First-principles data

anti-ThCr2Si2-type BiGd2O2 by r²SCAN → total spin moment 0.00 μB/formula unit
C3H3S2Cl (Cmcm) by r2SCAN+D4 → magnetic moment 0.00 μB/formula unit
SnFe6Sb (P-6m2) by r²SCAN → magnetic moment per formula unit 16.01 μB
Ni6FeMn (P4/mmm) by PBEsol → net moment 9.66 μB/formula unit
FeCsF6 (R-3m) by r2SCAN+SOC (remark: another spin order may be lower) → net moment per formula unit 3.00 μB
Mn2RhTi3 (P4/mmm) by LDA → magnetic moment 0.00 μB/formula unit
MnZrBa2O6 (Fm-3m) by HSE06 (remark: not the ground state) → total spin moment 3.0 μB per formula unit
AlBe2Co (Fm-3m) by r²SCAN (remark: the magnetic order is undecided) → total spin moment 0.00 μB per formula unit
YGa3O6 (Pbca) by r²SCAN → magnetic moment 0.00 μB per formula unit
Nb2Zr (Fd-3m) by r²SCAN (remark: the magnetic order is undecided) → total spin moment 0.42 μB/formula unit
Zr2OS3 (P2_1/m) by r2SCAN+rVV10 → magnetic moment per formula unit 0.00 μB
HfVO4 (P21/c) by HSE06 → magnetic moment 1.00 μB/formula unit